Calculated properties

Within r2SCAN+rVV10, LiGaGeSe4 in I-4 is found to have a cell volume V of 346.9 Å³ and a number of formula units Z of 2. Mg4As2S in Fd-3m was studied in r2SCAN+rVV10, where its unit cell volume equals 1308 Å³, its number of atoms in the cell equals 56 and its volume per atom equals 23.36 Å³. Li2SrTa2S7 in I4/mmm was studied in PET-OMAD-S (machine-learned potential), where its conventional cell volume equals 473.6 Å³, its number of atoms in the cell equals 24 and its volume per atom equals 19.73 Å³. Within PBE+D3(BJ), W2MoHfS8 in P3m1 is found to have a conventional cell volume (12 atoms) of 219.0 Å³ and a volume per atom of 18.25 Å³. CsCo2As2 in Amm2 was studied in r2SCAN, where its cell volume (10 atoms) equals 227.4 Å³. Within PET-MAD-S 1.6 (machine-learned potential), ZrVAs in Fmmm is found to have a unit cell volume (24 atoms) of 400.9 Å³. Bi2Sb2Te3S3 in Pm was studied in rVV10, where its unit cell volume equals 307.2 Å³ and its number of atoms in the cell equals 10. Within r2SCAN, α-quartz silica in P3221 is found to have a volume of the unit cell of 114.0 Å³ and a number of atoms in the cell of 9. Zr3Cu4Al2 in C2/m was studied in r2SCAN, where its unit-cell volume equals 295.9 Å³ and its number of formula units Z equals 2. Within r2SCAN, RhIr2Mg3 in P4/mmm is found to have a unit-cell volume (6 atoms) of 88.55 Å³. Within PET-OMat-S (machine-learned potential), TaCo2 in Fd-3m is found to have a unit cell volume of 303.1 Å³ and a number of atoms in the cell of 24. Within r2SCAN, Nb4NiSi in I422 is found to have a unit-cell volume of 191.5 Å³ and a number of formula units Z of 2. Within PBEsol, HgSnSe in P3m1 is found to have a volume of the conventional unit cell of 78.38 Å³, a number of formula units Z of 1 and a volume per atom of 26.13 Å³. ZrCr4Co in P4/mmm was studied in SevenNet-l3i5 (machine-learned potential), where its unit cell volume (Z = 1) equals 81.09 Å³. InGa2Sb3 in P3m1 was studied in PBEsol, where its cell volume V (Z = 2) equals 367.2 Å³. NbPt2Cu in Pmmm was studied in PBEsol, where its volume of the unit cell equals 58.57 Å³, its number of atoms in the cell equals 4 and its volume per atom equals 14.64 Å³. Within PET-OMat-S (machine-learned potential), NbMnCoPt in Pmmm is found to have a unit cell volume (4 atoms) of 55.46 Å³. LiCuIn2Te4 in I-4 was studied in PET-MAD-S 1.6 (machine-learned potential), where its cell volume V (Z = 2) equals 504.1 Å³ and its volume per atom equals 31.51 Å³. SiGe in Amm2 was studied in MACE-MPA-0 (machine-learned potential), where its conventional cell volume equals 347.3 Å³ and its number of formula units Z equals 8. LiLa2VO6 in R-3 was studied in HSE06, where its unit cell volume (hexagonal axes, Z = 3) equals 344.1 Å³ and its volume per atom equals 11.47 Å³. Within PET-OMat-S (machine-learned potential), In2Al2As3Sb in Pmm2 is found to have a conventional cell volume of 223.9 Å³ and a number of formula units Z of 1. Within PBEsol, A15 Ta3Au in Pm-3n is found to have a unit cell volume (Z = 2) of 138.7 Å³. MgY2SiO6 in I4/m was studied in r2SCAN, where its volume of the conventional unit cell (20 atoms) equals 203.1 Å³ and its volume per atom equals 10.16 Å³. Zr2InAl in Cmmm was studied in MS-PBEl, where its cell volume V equals 165.4 Å³, its number of formula units Z equals 2 and its volume per atom equals 20.68 Å³. SrTi2H6 in P63/mmc was studied in r2SCAN, where its unit cell volume (Z = 4) equals 344.2 Å³. Bi4S3Te3 in R3m was studied in PBE+D3(BJ), where its cell volume (hexagonal axes) equals 874.9 Å³ and its number of formula units Z equals 3. Within r2SCAN+rVV10, NiVTe2 in Cmce is found to have a unit cell volume of 700.8 Å³, a number of atoms in the cell of 32 and a volume per atom of 21.90 Å³. Within PBEsol, Cd8Al in I4/mmm is found to have a volume of the conventional unit cell (Z = 2) of 370.2 Å³. Within r2SCAN+rVV10, Cs4CrSiP4 in I222 is found to have a cell volume (Z = 2) of 650.8 Å³. Within PBEsol, Cu2ZnGeTe4 in Ama2 is found to have a unit cell volume of 858.5 Å³ and a number of formula units Z of 4. Within vdW-DF2, CdBr3 in C2 (remark: doubtful: it relaxed to a cell whose proportions differ from the given one's by over 8%) is found to have a conventional cell volume (Z = 4) of 590.3 Å³. Within mBEEF, Rb4ZrTiSb4 in I222 is found to have a unit cell volume of 859.4 Å³ and a number of atoms in the cell of 20.